Computed values

Crystal, Space group, Functional, Result
InFe3Ga2O9, Cmcm, PBE+U, cell volume (60 atoms) 679.8 Å³
KLaHfZrO6, Cm, PBEsol, cell volume (Z = 2) 371.4 Å³
MgBi2O6, Pmn21, MACE-MPA-0 (machine-learned potential), unit cell volume 252.5 Å³; number of atoms in the cell 18; volume per atom 14.03 Å³
ZnSbO3F, Cm, r2SCAN+rVV10, unit cell volume 407.5 Å³; number of formula units Z 6; volume per atom 11.32 Å³
BaLa2S4, Pnma, r2SCAN+rVV10, volume of the unit cell (28 atoms) 775.6 Å³
Cs2Ac3SbPo4, R-3m, r2SCAN+rVV10, cell volume (hexagonal axes) 1382 Å³; number of atoms in the cell 30
hexagonal LiO, P63/mmc, BEEF-vdW, cell volume (8 atoms) 66.28 Å³; volume per atom 8.286 Å³
Sn5V6O24, P1, r2SCAN, volume of the conventional unit cell (Z = 1) 576.1 Å³